DFT results

[r2SCAN+rVV10] trigonal LaPdI [P-3m1]: exfoliation energy = 13.49 meV/Å²